Simulation summary

When Y3FeSn in Pm-3m, cubic is calculated with r²SCAN, the E_f is -0.10 eV/atom.

We ran r2SCAN+rVV10 on GeVTe3 in R-3 and found that its E_f is -0.31 eV/atom.

When Au7GaGe2 in Cmmm, orthorhombic is calculated with r²SCAN, the E_f is 0.01 eV/atom.

We ran r²SCAN on YAgS2 in C2/m, monoclinic and found that its E_f is -1.59 eV/atom.

When V2TiGa2 in P4/mbm, tetragonal is calculated with PET-MAD-S 1.6 (machine-learned potential), the E_f is -0.29 eV/atom.

When InGa2Te3 in C2/m, monoclinic is calculated with r2SCAN+D3(BJ), the E_f is -0.41 eV/atom.

We ran r²SCAN on Cs2Mg2Si2O7 in P-31m and found that its E_f is -2.62 eV/atom.

We ran r²SCAN on Ca5Ge3H in I4/mcm, tetragonal and found that its E_f is -0.74 eV/atom.

We ran RPA@r2SCAN on SrCaSSe in R3m, rhombohedral and found that its E_f is -2.42 eV/atom.

We ran AM05 on CaLu2AlO in P4/mmm, tetragonal and found that its E_f is -1.30 eV/atom.

We ran HSE06 on CoPt2Cu3 in Pmmm, orthorhombic and found that its E_f is -0.27 eV/atom.

We ran r²SCAN on Ca3Au8Al3 in C2/m, monoclinic and found that its E_f is -0.70 eV/atom.

When SrCaMnF6 in P312, trigonal is calculated with r2SCAN+U, the E_f is -3.70 eV/atom.

When cubic Laves phase LuAl2 in Fd-3m is calculated with BLYP, the E_f is -0.47 eV/atom.

When AgFeZr2F11 in C2/m, monoclinic is calculated with r2SCAN+U, the E_f is -3.37 eV/atom.

When Tl2CdSnSe4 in I-42m, tetragonal is calculated with HSEsol, the E_f is -0.51 eV/atom.